Task: estimate the vdW-DF2 result for CuSO4·5H2O in P-1.
Answer: net magnetic moment 1.00 μB/formula unit

Task: estimate the r²SCAN result for Sr2CrN3 in P-1, triclinic.
Answer: magnetic moment 0.00 μB/formula unit